[r²SCAN] tetragonal LuAg2 (I4/mmm): states at the Fermi level per eV per atom of its element (Lu 5d) = 0.53, states at the Fermi level per eV per atom of its element (Lu 4f) = 0.001, states at the Fermi level per eV per atom of its element (Ag 4d) = 0.023
[r²SCAN] crystalline ZrC–Al2O3 interface, interfacial oxygen 2 nm⁻² (remark: a learned potential made the glass): work function of the parted electrode = 4.468 eV, unrelaxed work of separation = 3.475 J/m²
[r2SCAN with HSE06 band edges] Al11O15N (P1), S on N's site, in the growth that favours it most (remark: further charges may be stable): formation energy with Fermi level at valence band top (charge -1) = 9.89 eV
[r²SCAN] amorphous HfAlSiZrOx (Hf:Al:Si:Zr = 35:23:22:20) (remark: a learned potential made the glass): static dielectric constant = 12.542
[r²SCAN] Tutton salt Tl2Zn(SeO4)2·6H2O: energy above hull = 0.0 meV/atom, cohesive energy = 3.56 eV/atom, density = 4.06 g/cm³, formation energy with spin-orbit coupling = -1.015 eV/atom
[r2SCAN+rVV10] amorphous Si-Mg-O-N (cation ratio Si:Mg = 92:8, N/(N+O) = 0.17) (remark: a learned potential made the glass): electronic dielectric constant = 2.49, static dielectric constant = 4.91
[MS1] monoclinic SnCdSeTe (Pm), in the SnGeSeTe lattice: calculated band gap = 0.0 eV
[r²SCAN] tetragonal Ti2MoAl (P4/mmm): states at the Fermi level = 0.58 per eV per atom